DFT results

phonons alone in r2SCAN, at 300 K gives Na4Cl (R-3m) (spin-orbit: if heavy) a r2SCAN electron-phonon resistivity at 300 K, SOC-corrected where applicable of 10.87 uOhm cm and an electron mean free path λ at 300 K (r2SCAN, with any SOC correction) of 20.7 nm. r2SCAN and r2SCAN+rVV10 predicts that MoS2 (molybdenum disulfide) (#187) (remark: signs depend on the cell's orientation) has an electronic contribution to the Pockels coefficient r22 of -0.01 pm/V. r2SCAN with spin–orbit coupling predicts that Nb2NiRuSn2 (#122) (remark: The undoped crystal's own electrons and holes change the coefficient by 10 μV/K or more up to 10¹⁹ per cm³ at 600 K and up to 10²⁰ at 900 K, and the second set's often at heavier doping and lower temperature too. Those values, of which some even have their sign reversed, hang on the gap, and on giving electrons and holes the same relaxation time. HSE06 gives these bands a gap of 0.58 eV) has a thermoelectric power of the undoped crystal at 300 K with density-of-states scattering of 454 μV K⁻¹, a thermoelectric power of the undoped crystal at 600 K with density-of-states scattering of 204 μV K⁻¹ and a thermoelectric power of the undoped crystal at 900 K with density-of-states scattering of 63 μV K⁻¹. r²SCAN gives Ni4In2N (#139) a wavelength of the dip in reflectivity of 560 nm and a reflectivity at the bottom of the spectral dip of 40 %.